DFT results

At the r²SCAN level, La2AlI2 (P-3m1) shows a formation energy per atom of -1.09 eV/atom.

At the PET-OMat-S (machine-learned potential) level, CoGe$_{2}$Ni$_{3}$ (P4mm) shows a formation energy per atom of -0.21 eV/atom.

According to r²SCAN, Ba4Ag3 (R-3m) has a formation energy per atom of -0.19 eV/atom.

Experimentally, Hf2Si (I4/mcm) has a formation enthalpy of -188.3 kJ/mol. At the r²SCAN level, Hf2Si (Pnma) shows a formation energy per atom of -0.62 eV/atom.

At the r²SCAN level, NSi$_{3}$Ta$_{5}$ (P6$_{3}$/mcm) shows a formation energy per atom of -0.75 eV/atom.

At the r²SCAN+rVV10 level, AgNbO$_{7}$Se$_{2}$ (Cmcm) shows a formation energy per atom of -1.43 eV/atom.

At the optB86b-vdW level, HfTe$_{2}$ (Fd$\bar{3}$m) shows a formation energy per atom of -0.79 eV/atom.

According to PBEsol, AgO$_{2}$PS$_{2}$Zn (C2) has a formation energy per atom of -1.02 eV/atom.

As measured, LaB6 (Pm-3m) has a formation enthalpy of -400.4 kJ/mol (298 K, solution calorimetry in Pt). At the revPBE+D3 level, LaB6 (Pm-3m) shows a formation energy per atom of -0.59 eV/atom.

At the TPSS level, Pt$_{2}$S$_{2}$Se$_{4}$Ti (P$\bar{3}$m1) (remark: doubtful: it includes the strain energy of another functional's geometry) shows a formation energy per atom of -0.63 eV/atom.

Experiment gives CaFeO6Si2 (C2/c) a formation enthalpy of -2844.2 kJ/mol (hedenbergite, 298 K). According to PBE+U, CaFeO$_{6}$Si$_{2}$ (C2/c) has a formation energy per atom of -2.90 eV/atom.

At the r²SCAN level, AgAu5 (P-62m) shows a formation energy per atom of -0.03 eV/atom.

At the r²SCAN level, PdRhY$_{2}$ (Pmc2$_{1}$) shows a formation energy per atom of -0.88 eV/atom.

At the r²SCAN+rVV10 level, KAgPuCl6 (P-31c) shows a formation energy per atom of -1.85 eV/atom.

At the r²SCAN level, CsMnO$_{8}$Se$_{2}$ (C2/m) shows a formation energy per atom of -1.23 eV/atom.

According to rev-vdW-DF2, Bi$_{2}$Cu$_{2}$O$_{2}$SSe (P4mm) has a formation energy per atom of -0.79 eV/atom.